r2SCAN gives Ba2SrAl2Si2 in Immm a permittivity at 633 nm (ε1) of 7.3 and a permittivity at 633 nm (ε2) of 14. CCSD(T) embedded in RPA+ gives P migration by the interstitial mechanism in CdTe (zinc-blende, charge -1) (remark: In r2SCAN, at the highest saddle, a mostly filled level lies 0.28 eV above the host's conduction edge, so with that method's gap the defect may not hold this charge there; this method missed its lab check) a migration barrier (in all three dimensions) of 0.61 eV. r2SCAN predicts that stillwellite-type barium borophosphate has a percent change of axes for 1 percent of volume (a) of 0.38 and a percent change of axes for 1 percent of volume (c) of 0.23. r2SCAN predicts that SrMgF₄ (strontium magnesium tetrafluoride) in I4₁/a has an electron effective mass of 0.53 electron masses. r2SCAN gives InY₂Mg in Fm3̄m a calculated band gap of 0.00 eV. r2SCAN gives amorphous Si0.7Al0.3N1.23 on GaN (remark: a learned potential made the glass) an insulator density of 2.807 g/cm³ and an insulator's optical permittivity of 3.954. r2SCAN predicts that PdNiLaSi₂ in I4̄m2 (remark: metallic, and in good metals electrons carry most of the heat) has a bulk over shear modulus of 2.09, a longitudinal sound speed of 5.49 km/s, a transverse sound speed of 2.97 km/s, a mean sound speed of 3.32 km/s, a Debye temperature of 381 K and a minimum lattice thermal conductivity of 0.95 W/(m K). r2SCAN predicts that CeBaK₂F₈ in I4̄m2 has a field gradient Vzz (F) of 4.10 ×10²¹ V/m² and a field gradient's asymmetry (F) of 0.06. r2SCAN predicts that NiCo₂Ti in P4/mmm has a shear modulus of 99.2 GPa, a Young's modulus of 254 GPa, a Poisson ratio of 0.28, a density of 8.06 g/cm³, a hydrostatic bulk modulus of 189 GPa and a universal anisotropy index of 0.84. r2SCAN gives AlCuOSe in P4/nmm a tensile strain at the peak stress of 12 % and an ideal tensile strength along c of 13.98 GPa. PBEsol predicts that SnGaMn in I4mm ((001) biaxial strain, ε = +0.5%) has a volume of 16.6 Å³ per atom. HSE06 gives C₂₀H₁₈N₄O₁₅P₂V₄ in P1̄ a sizes of the largest moments within atomic spheres (V) of 0.69 μB and a sizes of the largest moments within atomic spheres (O) of 0.11 μB. r2SCAN+rVV10 predicts that Sn₄CaTe₅ in I4/mmm has an electron density of states mass of 0.71 m_e, an effective density of conduction states at 300 K of 1.5e+19 per cm³, a distance to the next conduction band of 0.06 eV, a hole mass of 0.068 m_e, a hole density of states mass of 0.20 m_e and an effective density of valence states at 300 K of 2.2e+18 per cm³. r2SCAN shifted to the HSE06 gap predicts that CmZnPO in R3̄m has a refractive index at long wavelengths of 2.87, an electronic permittivity of 8.22, a refractive index at 589 nm of 3.16, a birefringence at long wavelengths of 0.056, a birefringence at 589 nm of 0.105 and an onset of direct absorption at 1 per μm of 2.51 eV. r2SCAN predicts that AlWSi in Fdd2 has a nearest neighbours (Al–Si) of 2.55 Å and a nearest neighbours (W–Si) of 2.59 Å. r2SCAN predicts that PtPdY₂Sb₂ in Pm has a volume of 23.7 Å³ per atom. r2SCAN+rVV10 predicts that CuLa₂CsSe₄ in Cmcm (temp. 300 K) has a lattice thermal conductivity of 1.9 W/(m K), an isotopically pure lattice thermal conductivity of 2.0 W/(m K), a lattice thermal conductivity in 100 nm grains of 1.4 W/(m K), a lattice thermal diffusivity of 1.4 mm²/s, an isochoric heat capacity of 1.35 MJ/(m³ K) and a heat capacity weighted anharmonic linewidth percent of frequency of 2.4. HSE06 predicts that a sheet of PbAt2 (two layers, parallel, At over Pb) has an electron affinity of 3.75 eV. PBEsol gives W substituting for Si in tetragonal SiS2 in I-42d (1 in 8) a median energy of the optical transitions of 5.248 eV. r2SCAN predicts that Bi₂PdZr₆ in P6̄2m has a field gradient Vzz (Pd) of 14.7 ×10²¹ V/m², a field gradient's asymmetry (Pd) of 0.00, a quadrupole coupling size (Pd) of 234 MHz, a highest NQR line (Pd) of 70.3 MHz, a field gradient Vzz (Bi) of 5.16 ×10²¹ V/m² and a field gradient's asymmetry (Bi) of 0.00. the study of a magnetic slab (r2SCAN) gives ordered CoSe₀.₅S₁.₅ in R3̄ a rise of the most magnetic element's moment at the face of 0.01 μB. r2SCAN predicts that CuCaBaF₇ in P2₁/c has an elastic constant (C11) of 77.0 GPa, an elastic constant (C12) of 50.6 GPa, an elastic constant (C13) of 38.7 GPa, an elastic constant (C22) of 91.5 GPa, an elastic constant (C23) of 42.9 GPa and an elastic constant (C33) of 107 GPa. r2SCAN gives Sr7Ge3N2 in Cmmm a volume of 27.1 Å³ per atom. HSE06 + SOC predicts that CuMg2InSe4 in Cm has a undoped Seebeck coefficient (best conducting, 600 K) of -316 μV/K, a undoped Seebeck coefficient (best conducting, 900 K) of -223 μV/K, a undoped Seebeck coefficient (second, 600 K) of -778 μV/K, a undoped Seebeck coefficient (second, 900 K) of -536 μV/K, a undoped Seebeck coefficient (third, 600 K) of -840 μV/K and a undoped Seebeck coefficient (third, 900 K) of -544 μV/K.